Simulation summary

We ran r2SCAN with HSE06 band edges on interstitial indium (Inᵢ) in 2H delafossite copper indium oxide (at the allowed chemical potentials that minimize its formation energy) (remark: further charges may be stable) and found that its formation energy with the Fermi level at midgap is 3.55 eV.

When Cu2 Ga1 Sc6 in Immm, #71 is calculated with r2SCAN, the magnetization is 0.024 T and the degree of spin polarisation at the Fermi energy is -7 %.

We ran r2SCAN on Cu1 O2 Rb1 (100) in Cmcm, #63 (4.9-Å-thick slab) and found that its computed VBM–CBM gap is 1.35 eV.

When Co2 Cu1 Se3 in P3m1, #156 is calculated with r2SCAN+rVV10 (remark: the magnetic order is undecided), the largest atomic magnetic moment is 1.93 μB, the magnetization is 0.04 T and the magnitude of the spin polarization at the Fermi level is 15 %.

We ran r2SCAN+rVV10 on monolayer MoSSe (Se side down) on TaN(100) and found that its interfacial spacing is 2.79 angstrom, its work function Φ of the contact is 3.12 eV and its vacuum level with the sheet relative to that without it is 1.69 eV.

We ran r2SCAN on Ge1 N2 Y3 in P6₃/mmc, #194 and found that its mean atoms-in-molecules (AIM) charge on Y is 1.79 e, its mean atoms-in-molecules (AIM) charge on Ge is -1.36 e and its mean atoms-in-molecules (AIM) charge on N is -2.01 e.

When Co1 In1 Ir1 Sc1 in F4̄3m, #216 is calculated with r2SCAN, the total DOS at the Fermi energy calculated with SOC is 0.36 per eV per atom.

We ran r2SCAN+rVV10 on Ac2 Br1 Rh1 in R3̄m, #166 and found that its actinium electric field gradient (Vzz) is -2.57 ×10²¹ V/m², its Ac quadrupolar asymmetry parameter ηQ is 0.00, its rhodium electric field gradient (Vzz) is -5.08 ×10²¹ V/m², its Rh quadrupolar asymmetry parameter ηQ is 0.00, its bromine electric field gradient (Vzz) is 2.18 ×10²¹ V/m² and its Br quadrupolar asymmetry parameter ηQ is 0.00.

When a tetragonal CaO₂(001)/rhombohedral MgCO₃(101̄4) junction is calculated with r2SCAN+rVV10 with HSE06 band edges, the VBO (CaO₂ − MgCO₃) is 1.69 eV.

We ran PBEsol on the (001) surface plane of lanthanum diselenide (LaSe₂) in P2₁/c, #14 (16.8-Å-thick slab) and found that its surface energy is 0.80 J/m^2.

We ran r2SCAN+D3(BJ) on selenium dioxide (SeO₂) in Aea2, #41 and found that its softest optical mode frequency at q = 0 (negative if unstable) is -33.61 1/cm.

We ran r2SCAN on Pd1 Pt1 S2 in Pmmm, #47 (absolute temperature 600 K) and found that its median mean free path (MFP) of heat-conducting phonons is 64 nm, its median group velocity of heat-carrying phonons is 2.7 km/s and its median τph (heat carriers) is 23 ps.

We ran r2SCAN on Ga5 Pt3 in I4/m, #87 and found that its enthalpy of formation is -0.60 eV per atom.

We ran PET-OMat-S+D3(BJ) (machine-learned potential) on CaAl2C2 in P-3m1 (at 4 GPa) and found that its lattice thermal conductivity at room temperature, averaged over x, y and z is 34.17 W/m-K, its κ_lat ⊥ c at room temperature is 39.55 W/m-K, its c-axis lattice thermal conductivity at room temperature is 23.42 W/m-K and its lattice thermal conductivity (κxx + κyy + κzz)/3 at room temperature with one isotope per element is 35.15 W/m-K.

We ran r2SCAN+U shifted to the HSE06 gap on Li1 Mn1 O12 P4 in P1, #1 and found that its direct absorption onset at α = 1 μm⁻¹ is 4.28 eV, its computed offset of the absorption onset above the band gap is 0.89 eV, its direct absorption onset at α = 10 μm⁻¹ is 4.55 eV, its direct optical absorption coefficient α at λ = 589 nm is 0.00 per μm and its theoretical maximum power conversion efficiency of a 0.5 μm thick solar cell from direct absorption is 0.1 %.

We ran r2SCAN with spin–orbit coupling on n-type carriers in potassium trichlorocuprate(I) (K₂CuCl₃) in Pnma, #62 and found that its Seebeck coefficient S at T = 600 K and doping concentration 1e+18 cm⁻³ is -483 μV K⁻¹, its Seebeck coefficient S at T = 600 K and doping concentration 1e+19 cm⁻³ is -288 μV K⁻¹ and its Seebeck coefficient S at T = 600 K and doping concentration 1e+20 cm⁻³ is -120 μV K⁻¹.

We ran r2SCAN on CaNi2GeSi in I4mm and found that its shortest Ni–Si bond length is 2.28 angstrom, its shortest Ni–Ge bond length is 2.36 angstrom and its shortest Ca–Ge bond length is 3.09 angstrom.

When a neutral vacant magnesium site (Va_Mg) in Mg1 Y1 Zn1 in P6̄2m, #189 (Mg-rich chemical potentials) is calculated with r2SCAN (remark: ends as Zn on Mg's site beside a vacancy of Zn), the formation energy E_f is 1.09 eV.

When Ca3Al2Ge3 in Cmcm is calculated with r2SCAN, the shortest Al–Ge bond length is 2.57 angstrom and the shortest Ca–Ge bond length is 2.91 angstrom.

When Ca2V(PO4)(P2O7) in P21/c is calculated with r2SCAN+U, the valence band effective density of states Nv at room temperature is 1.1e+21 cm⁻³, the splitting between the top valence band and the next same-spin band is 0.00 eV and the energy separation between the spin-up and spin-down valence-band maxima is 1.27 eV.

When n-type carriers in Ag3 O8 P2 Rh1 in C2/m, #12 is calculated with r2SCAN with spin–orbit coupling, the maximum PF/τ at room temperature is 19 ×10¹⁰ W/(m K² s), the maximum PF/τ at 600 K is 36 ×10¹⁰ W/(m K² s) and the maximum PF/τ at 900 K is 43 ×10¹⁰ W/(m K² s).

We ran r2SCAN+rVV10 on Dy1 S4 Si1 Tl1 in P2₁/m, #11 and found that its enthalpy of formation is -1.36 eV per atom.

When Ag1 S1 Se2 Y4 in P2/m, #10 is calculated with r2SCAN, the elastic modulus c11 is 120 GPa, the elastic modulus c12 is 42.9 GPa, the elastic modulus c13 is 61.2 GPa, the elastic modulus c22 is 129 GPa, the elastic modulus c23 is 64.3 GPa and the elastic modulus c33 is 102 GPa.

We ran r2SCAN on the (110) surface plane of ruthenium carbide (RuC) in F4̄3m, #216 and found that its work function φ is 4.71 eV.